rhombohedral Co₂NiPt₂ (space group R3m, #160), on the lattice of Co2NiAl2 by PBEsol+DMFT → electronic heat capacity coefficient γ 120.30 mJ/(mol K²)